Formula  Space group  Theory  Result
rhombohedral Ba3Pt8Cu  R3m  r2SCAN  free-carrier plasma frequency 3.75 eV; √⟨v_F²⟩ 4.11 ×10⁵ m/s; electrical resistivity times electron MFP 16.1 ×10⁻¹⁶ Ω m²; minimum plasma frequency 3.65 eV; Drude plasma energy (maximum over directions) 3.94 eV; ρλ product along the best axis 13.7 ×10⁻¹⁶ Ω m²
triclinic Y13Co2  P-1  r2SCAN  C11 71.2 GPa; C12 23.2 GPa; C13 22.8 GPa; C22 69.3 GPa; C23 23.4 GPa; C33 69.7 GPa